Calculated properties

Calculations on triclinic C38H32F2N2Si2 (P-1) with r²SCAN+rVV10 yield a conventional cell volume of 730.4 Å³ and a number of formula units Z of 1.
With r2SCAN, we obtain for rhombohedral Rb4BeP2 (R-3m) a cell volume (hexagonal axes) of 761.0 Å³ and a number of formula units Z of 3.
Calculations on monoclinic Hf2Zr2S7Se (Cm) with PBEsol yield a unit-cell volume of 545.4 Å³ and a number of formula units Z of 2.
With r2SCAN, we obtain for monoclinic Li4Ba3Si2N6 (C2/m) a conventional cell volume of 402.3 Å³ and a number of atoms in the cell of 30.
With rVV10, we obtain for triclinic Hg2AsI2 (P-1) a unit cell volume (10 atoms) of 343.0 Å³.
Calculations on cubic LiBaF3 (barium lithium fluoride) (Pm-3m) with PBEsol yield a unit cell volume (Z = 1) of 61.86 Å³.
With r2SCAN, we obtain for tetragonal Fe5Ni4 (I4/mmm) a unit-cell volume of 203.9 Å³ and a number of atoms in the cell of 18.
Calculations on rhombohedral RbZrAsS (R3m) with HSE06 yield a volume of the conventional unit cell (hexagonal axes) of 311.5 Å³ and a number of formula units Z of 3.
Calculations on hexagonal zinc telluride (P6_3mc) with LDA yield a unit cell volume (4 atoms) of 106.6 Å³.
With r2SCAN, we obtain for wurtz-stannite Ag2CdGeS4 a unit cell volume of 367.8 Å³ and a number of atoms in the cell of 16.
Calculations on fluorite-type nickel disilicide with PET-OMAD-S (machine-learned potential) yield a unit-cell volume (12 atoms) of 157.0 Å³.
With r²SCANh, we obtain for stannite-type CuZn2InSe4 a volume of the conventional unit cell of 377.3 Å³ and a number of formula units Z of 2.
Calculations on cubic FeRu16Si15 (Fm-3m) with r2SCAN yield a cell volume (128 atoms) of 1586 Å³.
Calculations on rhombohedral MgSnN2 (magnesium tin nitride) (R3m) with PBE yield a unit cell volume (hexagonal axes) of 173.0 Å³, a number of atoms in the cell of 12 and a volume per atom of 14.42 Å³.
With PBEsol, we obtain for tetragonal Mn6RuPtN2 (P4/mmm) (remark: doubtful) a volume of the conventional unit cell (Z = 1) of 109.6 Å³.
With MACE-MPA-0 (machine-learned potential), we obtain for rhombohedral Lu2ScAlO6 (R3) a volume of the conventional unit cell (hexagonal axes, 30 atoms) of 356.5 Å³.
With BLYP, we obtain for tetragonal BPS4 (boron thiophosphate) (I-4) a cell volume V (Z = 2) of 255.8 Å³.
With r²SCAN+rVV10, we obtain for orthorhombic PuSBr (Pmmn) a cell volume of 180.3 Å³, a number of formula units Z of 2 and a volume per atom of 30.05 Å³.
Calculations on omega-Nb (P6/mmm) with LDA yield a cell volume V of 52.70 Å³, a number of atoms in the cell of 3 and a volume per atom of 17.57 Å³.
Calculations on monoclinic Li2Ga2Se3Te (C2) with PET-MAD-S 1.6+D3(BJ) (machine-learned potential) yield a cell volume V of 389.3 Å³, a number of formula units Z of 2 and a volume per atom of 24.33 Å³.
With r²SCAN+rVV10, we obtain for K3NaZn12O14 (Pm) a unit cell volume (30 atoms) of 384.3 Å³ and a volume per atom of 12.81 Å³.
With SevenNet-0 (machine-learned potential), we obtain for rhombohedral YGaAl2O6 (R32) a unit cell volume (hexagonal axes) of 638.5 Å³ and a number of formula units Z of 6.
Calculations on ZnPt2In (Pmm2) with r2SCAN yield a volume of the unit cell of 64.17 Å³ and a number of atoms in the cell of 4.
With SevenNet-l3i5 (machine-learned potential), we obtain for HfTiNi8 (P4/m) a unit cell volume of 120.1 Å³ and a number of formula units Z of 1.
Calculations on vacancy-ordered double perovskite cesium chlorostannate with PET-OMat-S (machine-learned potential) yield a unit cell volume of 1245 Å³ and a number of formula units Z of 4.
With PBEsol, we obtain for cubic NaB6 (Pm-3m) a volume of the unit cell of 71.40 Å³ and a number of atoms in the cell of 7.
With r2SCAN, we obtain for monoclinic Al3In9P2Sb10 (Cm) a cell volume V (Z = 2) of 1531 Å³.
With r2SCAN, we obtain for monoclinic Sn2P2Se6 (tin hexaselenohypodiphosphate) (P2_1/c) a cell volume V (20 atoms) of 539.6 Å³.
With r2SCAN, we obtain for hexagonal PdBi (P6_3/mmc) a cell volume of 90.52 Å³ and a number of atoms in the cell of 4.
With r2SCAN, we obtain for trigonal Sr3ZnSb2O9 (P-3m1) a cell volume (Z = 1) of 192.3 Å³.
Calculations on tetragonal TiZn2Si (P4/mmm) with LDA yield a unit cell volume of 53.41 Å³ and a number of atoms in the cell of 4.
Calculations on orthorhombic DyCoAl2 (Cmcm) with MACE-MPA-0 (machine-learned potential) yield a cell volume V of 280.6 Å³ and a number of formula units Z of 4.